First-principles data

BaAg2U2S7 (space group I4/mmm) by r2SCAN+rVV10 → d_NN(U–S) 2.53 angstrom, d_NN(Ag–S) 2.63 angstrom, d_NN(Ba–S) 3.48 angstrom
Ca2ZnGe3 (calcium zinc germanide) (space group Pmm2) by DFT (r2SCAN) → d_NN(Zn–Ge) 2.40 angstrom, smallest germanium–germanium separation d_min 2.44 angstrom, d_NN(Ca–Ge) 3.16 angstrom
Ta5NbC6 (tantalum niobium carbide) (space group C2/m) by DFT (r2SCAN) → perceptual lightness L* 79, CIE 1976 a* coordinate 1, CIELAB b* 27, chroma in the CIE L*a*b* colour space 27
V-Mn-Ga compound VMnGa (space group P63/mmc) by DFT (r2SCAN) → mean V Bader volume 12.1 Å3, mean Mn Bader volume 13.5 Å3, mean Ga Bader volume 17.1 Å3
K2SrBe2F8 (space group R-3m), holes by HSE06 with spin–orbit coupling (remark: The holes are so heavy that they may hop rather than move in bands, which the calculation assumes) → thermopower at 300 K for a doping level of 1e+18 cm⁻³ 805 μV K⁻¹, thermopower at 300 K for a doping level of 1e+19 cm⁻³ 607 μV K⁻¹, thermopower at 300 K for a doping level of 1e+20 cm⁻³ 409 μV K⁻¹, thermopower at 300 K for a doping level of 1e+21 cm⁻³ 218 μV K⁻¹
Nb0.21Bi0.06Te0.73O2.08 glass by r2SCAN with HSE06's shift (remark: a learned potential made the glass) → calculated Tauc gap 3.565 eV, refractive index at 633 nm 2.211
SrAu2GeSe2S2 (space group C2) by r2SCAN+rVV10 shifted to the HSE06 gap → RI (long-wavelength limit) 2.64, high-frequency dielectric constant 6.95, refractive index at 589 nm 2.89, static electronic birefringence 0.227, Δn at 589 nm 0.291, energy at which direct absorption first reaches 1 per micrometre 2.57 eV
Hg2PuF8 (space group I-4) by r2SCAN+U → calculated E_g 2.28 eV
manganochromite (MnCr2O4) by the RPA on formation and cohesion (on r2SCAN's orbitals) (remark: from α-Mn, antiferromagnetic bcc Cr and O2 molecules) → random-phase-approximation (RPA) formation energy -2.275 eV/atom
Rb2SnCl6 (rubidium tin chloride) (space group Fm-3m), CB electrons by r2SCAN with spin–orbit coupling → (S²σ/τ)_max at T = 300 K 2.8 ×10¹⁰ W/(m K² s), (S²σ/τ)_max at T = 600 K 7.6 ×10¹⁰ W/(m K² s), (S²σ/τ)_max at T = 900 K 13 ×10¹⁰ W/(m K² s)
Hf-Ta-Ir compound Hf2TaIr (space group P4/mmm) by SevenNet-l3i5 (machine-learned potential) (remark: doubtful: it relaxed to a cell whose proportions differ from the given one's by over 8%) → C44 43.88 GPa, Poisson's ratio (Hill) 0.432, polycrystalline longitudinal elastic wave velocity v_l 3.609 km s⁻¹, transverse wave speed c_T in a polycrystalline solid 1.247 km s⁻¹, Debye temperature from elastic constants 158.2 K
Co2PdNb4Se12 (cobalt palladium niobium selenide) (space group C2/m) by r2SCAN with spin–orbit coupling (remark: The undoped crystal's own electrons and holes change the coefficient by 10 μV/K or more up to 10²⁰ per cm³ at 300 K, up to 10²¹ at 600 K and up to 10²¹ at 900 K, and the second set's often at heavier doping and lower temperature too. Those values, of which some even have their sign reversed, hang on the overlap, and on giving electrons and holes the same relaxation time. r2SCAN can close a real gap) → Seebeck coefficient along the most conductive principal axis at 600 K without doping -23 μV K⁻¹
hexagonal LaCu2(10-11) grown on tetragonal BiOCl(001) by r2SCAN+rVV10 (remark: this method failed a lab check: work of separation) → ideal work of separation 0.70 J m⁻²
Hf4Cu2AsP (space group Pm) by DFT (r2SCAN) → Fermi-level density of states g(E_F) in the presence of SOC 0.52 per eV per atom
Pt-Au-Ga compound Pt2AuGa4 (space group C2/m) by DFT (r2SCAN) → Fermi-level density of states g(E_F) in the presence of SOC 0.33 per eV per atom
Ta-Cr-Mn compound Ta2CrMn3 (space group R-3m) by DFT (r2SCAN) → calculated E_g 0.00 eV
B2 RhAl, +1% biaxial strain in the (111) plane by optPBE-vdW (remark: without LO-TO splitting) → ω_max(Γ) 277 1/cm
FeNiSi (space group Pnma) by r2SCAN+DMFT at 600 K with a fixed double counting → magnetic-ion contribution to the states at the poorer edge of the DMFT gap (0 if there is no gap or a wide band sets it) 0.00 %, DMFT lasting moment m averaged over the Fe sites 1.21 μ_B
ZrNb3S8 (space group P-3m1) by HSE06+D3(BJ) → density of states N(E) averaged over approximately E_F ± 0.4 eV 0.352 states/eV per atom, G_VRH 47.02 GPa, Young's modulus (Voigt–Reuss–Hill average) 110.8 GPa, C11 192.2 GPa, C12 34.01 GPa, C13 11.70 GPa
Zn-Ga compound Zn7Ga6 (space group R-3m) by DFT (r2SCAN) → DOS at the Fermi level 0.31 per eV per atom
L21 Co2MnGa, +1.2% biaxial strain in the (001) plane by PBEsol+DMFT → highest long-lived on-site d-electron moment in the paramagnetic (PM) phase 3.243 μ_B, maximum equal-time d-shell moment 3.464 μ_B
Sc-Au-Zn-Ga compound Sc3Au4Zn2Ga2 (space group P-3m1) by DFT (r2SCAN) → calculated E_g 0.00 eV
KCaAs (potassium calcium arsenide) (space group P4/nmm) by r2SCAN+rVV10 → formation energy from the elements -1.04 eV/atom
HfO2 (space group Pca21), Sr on Hf's site next to Y on Hf's site by hybrid DFT (HSE06) → (0/-1) thermodynamic transition level above the valence band edge 0.90 eV, (0/-1) thermodynamic transition level below the conduction band edge 5.19 eV, (-1/-3) thermodynamic transition level above the valence band edge 1.43 eV, (-1/-3) thermodynamic transition level below the conduction band edge 4.65 eV
LiSrSbS3 (space group P21/c), holes in the valence band by r2SCAN with spin–orbit coupling → thermopower at 600 K for a doping level of 1e+18 cm⁻³ 664 μV K⁻¹, thermopower at 600 K for a doping level of 1e+19 cm⁻³ 466 μV K⁻¹, thermopower at 600 K for a doping level of 1e+20 cm⁻³ 274 μV K⁻¹, thermopower at 600 K for a doping level of 1e+21 cm⁻³ 110 μV K⁻¹
Mn2VSe6 (manganese vanadium selenide) (space group C2/m) by r2SCAN+rVV10 → abs(C_Q) for V 4.51 MHz, highest V NQR frequency 0.938 MHz
YCuOSe (space group P4/nmm) by DFT (r2SCAN) → avg. on-site spring constant k of Y 196 N/m, avg. on-site spring constant k of Cu 37 N/m, avg. on-site spring constant k of O 189 N/m, avg. on-site spring constant k of Se 102 N/m
Rh2CoGe (rhodium cobalt germanide) (space group I4/mmm) by vdW-DF2 → magnetic moment 0.53 μ_B/atom
C8H7EuO9S (space group P-1) by r2SCAN+rVV10 → bulk modulus B_0 34 GPa
BaSrCaFeO6 (space group P42/mmc) by PET-OMat-S (machine-learned potential) → average volume per atom 14.0 A^3/atom
TeAsI (space group P21/m) by rev-vdW-DF2 (remark: without LO-TO splitting) → ω_max(Γ) 206 1/cm
YPS4 (space group I41/acd), Cr at the Y position (CrY), site 8a at 0 0.25 0.38, in the growth that favours it most by r2SCAN with HSE06 band edges (remark: further charges may be stable) → formation energy ΔE_f with the Fermi level at the center of the bandgap 1.54 eV